{"compound": "BaTiO3/PbTiO3 grown on BaTiO3(001)", "method": "a dielectric-dependent hybrid with spin–orbit coupling", "remark": "this method failed a lab check: barrier for electrons", "conduction band offset ΔEc (positive if lower in the first layer) [eV]": 0.078}
{"compound": "Sc5ZrAs6", "space_group": "C2/m", "method": "r2SCAN meta-GGA", "N_3d(EF) of Sc in states/(eV·Sc atom)": 0.26, "N_4d(EF) of Zr in states/(eV·Zr atom)": 0.47, "N_4s(EF) of As in states/(eV·As atom)": 0.001, "N_4p(EF) of As in states/(eV·As atom)": 0.069}
{"compound": "Co3B", "space_group": "I-4, no. 82", "method": "r2SCAN meta-GGA", "average Co Bader charge [e]": 0.17, "average B Bader charge [e]": -0.50}
{"compound": "Fd-3m NdMg2(111) on Fm-3m Be2C(111)", "method": "r2SCAN+rVV10 with HSE06 band edges", "remark": "this method failed a lab check: a barrier's change between two metals on one substrate; 4f levels left out", "electron injection barrier [eV]": 0.857, "hole injection barrier [eV]": 1.05}
{"compound": "TaPdAl2", "space_group": "P4/mmm, no. 123", "method": "r2SCAN meta-GGA", "imaginary part of the dielectric constant due to interband transitions at 3 eV": 16, "imaginary part of the dielectric constant due to interband transitions at 5 eV": 7.7}
{"compound": "CaCu2S2", "space_group": "P-3m1, no. 164", "method": "r2SCAN meta-GGA", "average LO phonon energy [meV]": 37}
{"compound": "wurtzite GaP", "system": "under +4.5% shear between [1-100] and [0001]", "experiment": "unstrained GaP (F-43m): hole mass 0.67 m_e (300 K)", "method": "DFT-LDA", "mh* (harmonic average over directions) [mₑ]": 0.251, "energy difference ΔE with respect to the unstrained lattice [meV atom⁻¹]": 5.362, "shear stress [GPa]": 1.899}
{"compound": "ordered CaPd2Sn0.5Ge0.5Si", "space_group": "P4mm, no. 99", "system": "1:1 superlattice", "method": "rMS-RPBEl", "D(E) averaged from about 0.4 eV below to about 0.4 eV above EF [states/eV per atom]": 0.488}
{"compound": "Ta2NbIr", "space_group": "P42/mmc, no. 131", "method": "r2SCAN meta-GGA", "imaginary part of the dielectric constant due to interband transitions at 3 eV": 19, "imaginary part of the dielectric constant due to interband transitions at 5 eV": 9.7}
{"compound": "Ba4Bi3", "space_group": "I-43d, no. 220", "method": "r2SCAN meta-GGA", "superconducting pairing gap [meV]": 0.029, "London penetration depth λL [nm]": 150, "superconducting coherence length [nm]": 960, "renormalized Sommerfeld coefficient γ0(1 + λep) [mJ/(K² mol of formula units)]": 29, "Fermi-level density of states g(EF) summed over spin [per eV per atom]": 1.21, "unscreened plasma energy ħω_pl [eV]": 1.6}
{"compound": "Hf2Ge", "space_group": "I4/mcm, no. 140", "system": "(001) in-plane biaxial strain of -3%", "method": "HSE06 hybrid DFT", "lowest Γ-point phonon frequency excluding acoustic modes (imaginary reported as negative) [1/cm]": 92.19}
{"compound": "KYb(C2O4)2·4H2O", "space_group": "C2/c, no. 15", "method": "r2SCAN+rVV10", "net spin moment [Bohr magnetons per atom]": 0.00}
{"compound": "SnMoN2", "space_group": "P-6m2, no. 187", "method": "r2SCAN+rVV10", "V/N [A^3/atom]": 12.0}
{"compound": "Ni4B3 on AlP(001)", "method": "r2SCAN meta-GGA", "interfacial energy σ [J m-2]": 1.28}
{"compound": "Ca4Mn3AlO10", "space_group": "Pm, no. 6", "method": "r2SCAN+U", "net spin moment [Bohr magnetons per atom]": 0.22}
{"compound": "Fe2Pt8Ga", "space_group": "C2/m, no. 12", "method": "r2SCAN meta-GGA", "formation enthalpy [eV/atom]": -0.30}